First-principles data

| compound | space group | method | result |
|---|---|---|---|
| ScTaRu2 | Pmma | r²SCAN | ⟨q_Bader⟩(Sc) 1.53 e; ⟨q_Bader⟩(Ta) 1.27 e; ⟨q_Bader⟩(Ru) -1.40 e |
| C5H5ClCuN2O3 | C2/c | r2SCAN+rVV10 | ⟨q_Bader⟩(Cu) 1.14 e; ⟨q_Bader⟩(C) 0.81 e; ⟨q_Bader⟩(O) -1.24 e; ⟨q_Bader⟩(N) -1.30 e; ⟨q_Bader⟩(H) 0.35 e; ⟨q_Bader⟩(Cl) -0.63 e |